| formula | symmetry | case | functional | result |
|---|---|---|---|---|
| BiSb3Te6 | R-3m, #166 | Bi 4f7/2 core level | HSE06 hybrid DFT | binding energy from the valence band top 156.48 eV |
| Ca3Fe3N5 | P-1 | Ca 2p3/2 core level | HSE06 hybrid DFT | binding energy from the valence band top 344.02 eV |
| GaAl7N8 | Cm | Ga 2p3/2 core level | HSE06 hybrid DFT | binding energy from the valence band top 1111.97 eV |
| cubic CaTiO3 | - | Ti 2p core level, reference: titanium, in space group 194 | r2SCAN meta-GGA | binding energy from the valence band top 455.36 eV; binding energy shift 1.56 eV; initial state part of the shift -0.34 eV; screening part of the shift 1.90 eV |
| polar orthorhombic ZrO2 | - | Zr 3d5/2 core level | HSE06 hybrid DFT | binding energy from the valence band top 178.10 eV |
| SrGaO(BO3) | Pccn | Sr 3d5/2 core level | HSE06 hybrid DFT | binding energy from the valence band top 129.39 eV |
| AuAsO4 | C2/c | As 3d5/2 core level | HSE06 hybrid DFT | binding energy from the valence band top 41.69 eV |
| In7AlAs8 | F-43m, #216 | Al 2p core level, reference: aluminium, in space group 225 | r2SCAN meta-GGA | binding energy from the valence band top 73.16 eV; binding energy shift 0.46 eV; initial state part of the shift -0.07 eV; screening part of the shift 0.53 eV |
| Li4TaNb3O12 | R3, #146 | Ta 4f core level, reference: tantalum, in space group 229 | r2SCAN meta-GGA | binding energy from the valence band top 23.07 eV; binding energy shift 1.47 eV; initial state part of the shift -0.40 eV; screening part of the shift 1.87 eV |
| MgSiAsP | Cc | Mg 2p3/2 core level | HSE06 hybrid DFT | binding energy from the valence band top 49.12 eV |
| chalcopyrite ZnSiAs2 | I-42d | Si 2p core level, reference: silicon, in space group 227 | r2SCAN meta-GGA | binding energy from the valence band top 99.95 eV; binding energy shift 1.16 eV; initial state part of the shift 1.20 eV; screening part of the shift -0.04 eV |
| wurtzite-kesterite Cu2ZnSiS4 | - | Zn 2p3/2 core level | HSE06 hybrid DFT | binding energy from the valence band top 1018.68 eV |